formula	symmetry	method	remark	result
AsF2N	Cmc2_1	r2SCAN+D3(BJ)	-	unit cell volume (Z = 4) 237.8 Å³
EuO6SrZr2	R32	r2SCAN+rVV10	-	unit cell volume (hexagonal axes) 412.5 Å³; number of atoms in the cell 30
HO4Rb3Se	P-43m	r2SCAN	-	unit cell volume (9 atoms) 197.7 Å³
Fe2O11Si4	P-1	r2SCAN+U	-	unit cell volume 237.5 Å³; number of atoms in the cell 17
Pb3Nb2TiO9	P-3m1	PBEsol	-	unit cell volume (15 atoms) 192.1 Å³
Au4Ga2In	R-3m	r2SCAN	-	unit cell volume (hexagonal axes) 428.6 Å³; number of atoms in the cell 21
IrOSbY	P4/nmm	r2SCAN	-	unit cell volume (Z = 2) 146.8 Å³; volume per atom 18.35 Å³
CoNi4	R-3m	EAM (force field)	-	unit cell volume (hexagonal axes) 165.4 Å³; number of atoms in the cell 15; volume per atom 11.03 Å³
CuO2Sn	P4mm	PBE+D3(BJ)	doubtful: it relaxed to a cell whose proportions differ from the given one's by over 8%	unit cell volume 61.02 Å³; number of formula units Z 1
O10Ru2Ta3	P2_1/c	r2SCAN	-	unit cell volume 341.7 Å³; number of formula units Z 2
GeO4Sn	Cmmm	MACE-MPA-0 (machine-learned potential)	-	unit cell volume 133.5 Å³; number of atoms in the cell 12
Mg7Pd3	Im-3m	r2SCAN	-	unit cell volume (Z = 4) 792.1 Å³; volume per atom 19.80 Å³
Ag2Si2Yb	I4/mmm	r2SCAN	-	unit cell volume 184.4 Å³; number of formula units Z 2
Ag2AlGaO4	R-3m	MACE-MPA-0+D3(BJ) (machine-learned potential)	-	unit cell volume (hexagonal axes) 281.2 Å³; number of atoms in the cell 24
BeHg2S5SeZn3	Cm	PET-MAD-S 1.6 (machine-learned potential)	-	unit cell volume 506.3 Å³; number of atoms in the cell 24
AgBiCs2I6	I4/m	r2SCAN	-	unit cell volume (Z = 2) 886.8 Å³; volume per atom 44.34 Å³
Cd2SSe	Pmn2_1	LDA	-	unit cell volume 204.3 Å³; number of formula units Z 2
Na2NiIO6	P1	r2SCAN+U	-	unit cell volume 119.7 Å³; number of formula units Z 1; volume per atom 11.97 Å³
La3Pd3O11	Pn-3	r2SCAN	-	unit cell volume (Z = 4) 846.6 Å³; volume per atom 12.45 Å³
O3PbTi	R3m	SevenNet-l3i5 (machine-learned potential)	-	unit cell volume (hexagonal axes, 15 atoms) 194.9 Å³; volume per atom 12.99 Å³
C2GeSi6Sn3	P3	PET-MAD-S 1.6 (machine-learned potential)	-	unit cell volume (12 atoms) 230.3 Å³; volume per atom 19.19 Å³
PbGe	F-43m	LAK	-	unit cell volume 277.5 Å³; number of atoms in the cell 8
AuCuInGaTe3Se	P1	PBEsol	-	unit cell volume 224.6 Å³; number of atoms in the cell 8; volume per atom 28.08 Å³
1T-PdTe2	-	PBE	-	unit cell volume (Z = 1) 75.34 Å³
FH11Y4	Cm	PBEsol	-	unit cell volume 304.3 Å³; number of formula units Z 2
cubic CTi	-	LDA	-	unit cell volume (Z = 4) 77.61 Å³
Al5InMn3	P4/nmm	r2SCAN	-	unit cell volume (Z = 2) 281.0 Å³; volume per atom 15.61 Å³
PdRbS3Th	P2_1/m	r2SCAN+rVV10	-	unit cell volume (12 atoms) 331.2 Å³; volume per atom 27.60 Å³
La5GaSn2	I4/mcm	r2SCAN	-	unit cell volume (Z = 4) 1043 Å³
GeSn	Imm2	PBE	-	unit cell volume 602.5 Å³; number of formula units Z 10; volume per atom 30.12 Å³
As2MgNa2Zn	P-4m2	r2SCAN	-	unit cell volume 129.8 Å³; number of formula units Z 1; volume per atom 21.64 Å³
Al2GaInP2Sb2	P2	SCAN+rVV10	-	unit cell volume (8 atoms) 204.3 Å³